Computed values

Crystal; Symmetry; Functional; Result
tetragonal ScAlN2; P4/mmm; PET-OMAD-S (machine-learned potential); "shear modulus (Hill average) 173.7 GPa; Young's modulus (Hill average) 407.2 GPa; elastic constant C11 475.1 GPa; elastic constant C12 45.45 GPa; elastic constant C13 110.7 GPa; elastic constant C33 380.1 GPa"
ScTiRu2; P4/mmm; PET-OMAD-S (machine-learned potential); "shear modulus (Hill average) 72.16 GPa; Young's modulus (Hill average) 189.9 GPa; highest zone-centre vibration of the computed cell 312.9 cm⁻¹; energy of mixing from ScRu and TiRu in the Pm-3m structure -7.320 meV/atom; Poisson's ratio (Hill average) 0.316; longitudinal speed of sound in a polycrystal 5.707 km/s"